Computed values

| crystal | space group | functional | result |
|---|---|---|---|
| diopside-type CaMgGe2O6 | - | r²SCAN | hole mass (at 31° from a) 1.7 m_e; hole mass (along b) 6.4 m_e; hole mass (at 31° from the normal to the ab plane) 7.9 m_e |
| Sr2FeSbO6 | C2/m | r2SCAN+U | hole mass (normal to the bc plane) 0.63 m_e; hole mass (along c) 1.3 m_e; hole mass (along b) 1.3 m_e |
| Cs2CdBrCl3 | Immm | r2SCAN+rVV10 | hole mass (along b) 0.42 m_e; hole mass (along a) 0.82 m_e |
| Ti2ON2 | P1 | r²SCAN | hole mass (at 2° from [110]) 1.2 m_e; hole mass (at 19° from the normal to the ab plane) 2.3 m_e; hole mass (at 19° from [1−10]) 6.5 m_e |
| TlSeO4 | R-3 | r²SCAN | hole mass (in the ab plane) 5.6 m_e; hole mass (along c) 16 m_e |
| BiPS4 | P21/c | r2SCAN+rVV10 | hole mass (at 12° from [10−1]) 3.3 m_e; hole mass (at 16° from [101]) 3.5 m_e; hole mass (along b) 3.9 m_e |
| Na2ZrS3 | C2/m | r²SCAN | hole mass (along a) 0.67 m_e; hole mass (along b) 0.83 m_e; hole mass (normal to the ab plane) 4.7 m_e |
| LiSr3As2H | Pnma | r²SCAN | hole mass (along b) 0.29 m_e; hole mass (along a) 11 m_e; hole mass (along c) 13 m_e |